crystal	space group	method	result
Rh4YLaGe4	P4/mmm, no. 123	r²SCAN	interband part of Im ε(ω) at a photon energy of 3 eV 10; interband part of Im ε(ω) at a photon energy of 5 eV 8.8
NbTi4N	C2/c, no. 15	r²SCAN	interband part of Im ε(ω) at a photon energy of 3 eV 16; interband part of Im ε(ω) at a photon energy of 5 eV 8.0
Ir2TaZrCa	I-4m2, no. 119	r²SCAN	interband part of Im ε(ω) at a photon energy of 0.5 eV 47; interband part of Im ε(ω) at a photon energy of 0.75 eV 35; interband part of Im ε(ω) at a photon energy of 1 eV 30; interband part of Im ε(ω) at a photon energy of 1.25 eV 15; interband part of Im ε(ω) at a photon energy of 1.5 eV 13; interband part of Im ε(ω) at a photon energy of 2 eV 12
Zn11Y3	Immm, no. 71	r²SCAN	interband part of Im ε(ω) at a photon energy of 0.5 eV 77; interband part of Im ε(ω) at a photon energy of 0.75 eV 43; interband part of Im ε(ω) at a photon energy of 1 eV 33; interband part of Im ε(ω) at a photon energy of 1.25 eV 36; interband part of Im ε(ω) at a photon energy of 1.5 eV 32; interband part of Im ε(ω) at a photon energy of 2 eV 18